First-principles data

| Crystal | Space group | Method | Remark | Result |
|---|---|---|---|---|
| CrMo7 | P4/mmm | PET-OMat-S (machine-learned potential) | - | unit cell volume (Z = 1) 122.4 Å³ |
| bismuth selenobromide | #156 | HSE06+D3 | - | unit cell volume (3 atoms) 96.92 Å³ |
| Ga₂SeS | #160 | PET-OMat-S+D3(BJ) (machine-learned potential) | - | unit cell volume (hexagonal axes) 275.7 Å³; number of formula units Z 3 |
| Tl₂PbS₂ | #164 | r2SCAN+rVV10 | - | unit cell volume (Z = 1) 143.0 Å³ |
| TlPb₂BiTeSe₃ | #47 | r2SCAN+rVV10 | - | unit cell volume (8 atoms) 238.1 Å³; volume per atom 29.76 Å³ |
| cubic calcium metasilicate perovskite | #221 | GAM | - | unit cell volume 47.01 Å³; number of formula units Z 1 |
| GaAl3As3Sb | Cm | r2SCAN | - | unit cell volume 389.3 Å³; number of formula units Z 2 |
| Rb₂GeBr₆ | #225 | rev-vdW-DF2 | - | unit cell volume (Z = 4) 1135 Å³ |
| ZrHfC₂ | #187 | PBEsol | - | unit cell volume 59.14 Å³; number of formula units Z 1 |
| Cd₄Hg₂Se₂TeS₃ | #5 | PBEsol | - | unit cell volume 659.3 Å³; number of atoms in the cell 24 |
| SrHOF | #186 | r2SCAN | - | unit cell volume (Z = 2) 106.3 Å³; volume per atom 13.29 Å³ |
| Lu₂NiIrAl₄ | #38 | r2SCAN | - | unit cell volume (Z = 2) 280.2 Å³; volume per atom 17.51 Å³ |
| Ba₅Ir₂ | #15 | r2SCAN | - | unit cell volume 1067 Å³; number of atoms in the cell 28; volume per atom 38.12 Å³ |
| Li₂SrPb | #225 | r2SCAN | - | unit cell volume 380.2 Å³; number of formula units Z 4 |
| Ca2PbO3 | P-3m1 | LDA | - | unit cell volume (6 atoms) 86.07 Å³; volume per atom 14.34 Å³ |
| La2Al2Se3S | Pm | PBEsol | - | unit cell volume 181.4 Å³; number of atoms in the cell 8 |
| TiV₅C₃ | #146 | r2SCAN | - | unit cell volume (hexagonal axes) 299.8 Å³; number of atoms in the cell 27 |
| Pd₃Al₂ | #139 | PBEsol | - | unit cell volume 141.3 Å³; number of formula units Z 2; volume per atom 14.13 Å³ |
| Li₄C₂PN₃ | #38 | PET-OMat-S (machine-learned potential) | - | unit cell volume 294.6 Å³; number of atoms in the cell 20 |
| Ta5W | Cmmm | EAM (force field) | - | unit cell volume 210.9 Å³; number of atoms in the cell 12 |
| Ba₃Ag₄Au₂ | #12 | r2SCAN | - | unit cell volume (Z = 2) 525.4 Å³ |
| Zr₂Co₂Sn | #65 | AM05 | - | unit cell volume 169.6 Å³; number of atoms in the cell 10 |
| AuReN₂ | #194 | r2SCAN | - | unit cell volume 93.84 Å³; number of atoms in the cell 8 |
| CoRhAs2 | P21/m | HSE06 | - | unit cell volume 112.4 Å³; number of atoms in the cell 8; volume per atom 14.05 Å³ |
| ordered Sn₀.₂₅Ge₀.₅Si₀.₂₅O₂ | #65 | LDA | - | unit cell volume (24 atoms) 225.1 Å³; volume per atom 9.379 Å³ |
| Sr2EuTaO6 | R-3 | r2SCAN | - | unit cell volume (hexagonal axes) 435.3 Å³; number of formula units Z 3 |
| RbKTe5 | Cm | r2SCAN | - | unit cell volume (Z = 2) 548.8 Å³ |
| SrCaGe2 | Amm2 | PBEsol | - | unit cell volume (8 atoms) 208.3 Å³ |
| Al₃CrS₆ | #146 | r2SCAN | - | unit cell volume (hexagonal axes, Z = 3) 530.1 Å³; volume per atom 17.67 Å³ |
| K2MoOF5 | I4mm | r2SCAN | doubtful: two programs disagree under PBEsol | unit cell volume (Z = 2) 294.5 Å³ |
| ordered Mg₀.₅Cd₀.₅ZnSiO₄ | #12 | MACE-MPA-0 (machine-learned potential) | - | unit cell volume (28 atoms) 296.2 Å³ |
| In₂Al₅As₄P₃ | #160 | PET-MAD-S 1.6 (machine-learned potential) | - | unit cell volume (hexagonal axes) 980.7 Å³; number of atoms in the cell 42 |